Simulation summary

Q: What does r2SCAN meta-GGA give for orthorhombic V₆Cr₅Co (Immm)?
A: The density of electronic states at εF is 0.61 per eV per atom.

Q: What does HSE06+SOC give for the InAs/In₀.₇₅Ga₀.₂₅As₀.₆₂₅Sb₀.₃₇₅ heterojunction grown on AlSb(001)?
A: The CBM of In₀.₇₅Ga₀.₂₅As₀.₆₂₅Sb₀.₃₇₅ relative to InAs is 0.165 eV, the VBM of InAs relative to In₀.₇₅Ga₀.₂₅As₀.₆₂₅Sb₀.₃₇₅ is -0.266 eV, the computed bandgap of InAs is 0.175 eV and the computed bandgap of In₀.₇₅Ga₀.₂₅As₀.₆₂₅Sb₀.₃₇₅ is 0.074 eV.

Q: What does r²SCAN+U give for CsNpTaO6 (Imma)?
A: The V/N is 17.2 Å³ per atom.

Task: estimate the r2SCAN meta-GGA result for hexagonal Rb₅Hg₃F₁₂ (P-62m).
Answer: ⟨q_Bader⟩(Rb) 0.91 e, ⟨q_Bader⟩(Hg) 1.38 e and ⟨q_Bader⟩(F) -0.72 e

Q: What does HISS give for double perovskite Ba₂HoNbO₆?
A: The computed E_gap is 5.28 eV.

Q: What does r2SCAN meta-GGA give for orthorhombic Pd₁₄PtZn (Amm2)?
A: The nearest-neighbour Pd–Pd distance is 2.73 Å, the NN Pd–Zn separation is 2.73 Å and the NN Pd–Pt separation is 2.74 Å.

Task: estimate the r2SCAN meta-GGA result for HfZrSbP (P63mc).
Answer: Drude plasma frequency 2.55 eV, root mean square (RMS) electron velocity on the Fermi surface 4.67 ×10⁵ m/s, product of resistivity and mean free path 39.1 ×10⁻¹⁶ Ω m², lowest free-carrier plasma energy 2.35 eV, ωp,max 2.64 eV and best-axis ρλ 35.9 ×10⁻¹⁶ Ω m²

Q: What does r2SCAN meta-GGA give for Pd6Ag3Ge (P21/m)?
A: The ΔHf is -0.20 eV per atom.

Q: What does r²SCAN+rVV10 give for CsAg2NbBr8 (P-1)?
A: The hull distance is 79 meV per atom, the crystal binding energy relative to isolated atoms is 3.10 eV per atom and the volumetric mass density is 4.49 g/cm3.

Task: estimate the r²SCAN with HSE06's shift result for Ge₄₃Si₂₁S₃₆ glass (remark: a learned potential made the glass; this method failed a lab check: Tauc gap, between like materials).
Answer: computed Tauc-plot optical bandgap 0.974 eV

Task: estimate the r2SCAN meta-GGA result for alpha-ThC₂ (C2/c).
Answer: volumetric mass density 9.05 g/cm3, formation energy ΔEcp relative to the most competing phases -77 meV per atom, crystal binding energy relative to isolated atoms 7.45 eV per atom and density of states at the Fermi energy 0.34 per eV per atom
Experimentally, it has a density of 8.96 g/cm³ (monoclinic) and a cohesive energy of 7.35 eV per atom (monoclinic, atomization energy from thermochemical data at 298 K).

Q: What does DFT (PBEsol) give for BaIrNiCu (R3m) (+1.6% biaxial strain in the (0001) plane, other dimensions held)?
A: The wavenumber of the lowest-lying optical phonon at the Brillouin zone centre (negative if imaginary) is 45.12 1/cm.